Computed values

When a CuAl2(101) contact on Ba5Sb4(001) is calculated with r2SCAN+rVV10 with HSE06 band edges (remark: this method failed a lab check: a barrier's change between two metals on one substrate), the Schottky barrier Φn is 0.334 eV and the Schottky barrier Φp is 0.380 eV.

We ran DD-RSH-CAM on interstitial H in inverse spinel Mg2SnO4 in Imma (remark: further charges may be stable) and found that its (+/-) transition level above the valence band is 5.87 eV and its (+/-) transition level below the conduction band is 0.34 eV.

We ran HSE06 on LiCuZrSe3 in P21/m and found that its theoretical minimum direct band gap is 0.88 eV and its theoretical band-gap energy (incl. SOC) is 0.81 eV.

We ran r2SCAN shifted to the HSE06 gap on FePbIO6 in #149 and found that its refractive index at 589 nm (E ⊥ c) is 2.16 and its RI at 589 nm (along c) is 2.11.

We ran r2SCAN+rVV10 on a NiSb2(010)/Nb2Se9(010) stack (remark: this method failed a lab check: work of separation) and found that its ideal work of separation is 0.653 J m-2.

When SnCoLa2O6 in #14 is calculated with r2SCAN+U, the Néel transition temperature is 6.3 K, the mean-field transition temperature TMF is 12 K, the Curie–Weiss temperature is -25 K, the bandwidth of spin-wave excitations is 3.3 meV and the highest magnon speed is 2.0 km s⁻¹.

When In2CS in #122 is calculated with PBEsol (remark: doubtful), the εs is 15.

We ran PBEsol on SnPb3S2Se2 in #123 and found that its volume is 27 Å³ per atom.